Computed values

formula; space group; case; functional; remark; result
amorphous germanium-oxygen (33.3 at.% Ge and 66.7 at.% O); -; niobium replacing germanium (NbGe), mean over sites; HSE06; "this method failed its lab check; a learned potential made the glass; often metastable"; "(0/-) thermodynamic transition level above the valence band edge 4.76 eV; (0/-) thermodynamic transition level below the conduction band edge 0.47 eV"
RbCdRhF6; Imma; -; r²SCAN; -; "electric field gradient (EFG) V_zz at rubidium nuclei 0.43 ×10²¹ V/m²; EFG asymmetry (Rb) 0.06; Rb quadrupolar coupling magnitude 1.40 MHz; highest Rb NQR frequency 0.702 MHz; electric field gradient (EFG) V_zz at cadmium nuclei 8.15 ×10²¹ V/m²; EFG asymmetry (Cd) 0.66"
monoclinic Al₃GaIn₆P₁₀; No. 6; -3% biaxial strain in the (100) plane; MACE-MPA-0 (machine-learned potential); -; "energy relative to the unstrained structure 21.09 meV per atom; mean in-plane stress (negative in compression) -4.734 GPa"
hexagonal Ge₃La₂Pd₆; No. 189; -; r²SCAN; -; E_form -0.79 eV/atom
Pm-3m LaPb3(110) on F-43m YNiSb(110); -; -; r²SCAN+rVV10; -; "shortest distance across the interface 2.57 angstrom; potential step due to the interface dipole 0.35 eV"
tetragonal As₄CuLa₂Pt₃; No. 115; -; r²SCAN; -; mean imaginary part of the interband dielectric function from 800 to 2500 nm 30
hexagonal Pt₃Zr₅; No. 193; (0001) surface plane, terminated by half a plane of Zr over Zr₃Pt₃; r²SCAN; -; electron work function 3.59 eV
tetragonal MnF₂(100)/rhombohedral Sr₂NI(101̄1) stack; -; -; r²SCAN+rVV10 with HSE06 band edges; -; "VBO (MnF₂ relative to Sr₂NI) -3.33 eV; CBO (MnF₂ relative to Sr₂NI) -1.31 eV"